compound  space group  method  result
TiTe₂ (titanium(IV) telluride)  C2/m  PBE+D3(BJ)  unit cell volume (Z = 2) 150.7 Å³
Cu2NiMnO6  R3  r²SCAN+U  volume of the unit cell (hexagonal axes, Z = 3) 282.3 Å³
Ag₂CaSr₂  P4/mbm  r2SCAN  cell volume V (Z = 2) 328.3 Å³
AlFe₂O₄  C2/c  r²SCAN+U  unit cell volume 288.1 Å³; number of formula units Z 4; volume per atom 10.29 Å³
InGaScAlO6  Cm  MACE-MPA-0 (machine-learned potential)  unit cell volume (20 atoms) 243.4 Å³
Mg₃CTe  Pm3̄m  r2SCAN  unit cell volume 89.14 Å³; number of formula units Z 1; volume per atom 17.83 Å³
GaRh₃CaSi  P6̄m2  r2SCAN  conventional cell volume (6 atoms) 99.72 Å³
Zn₅Cu₃Ca₄  Pm  r2SCAN  volume of the conventional unit cell 236.0 Å³; number of atoms in the cell 12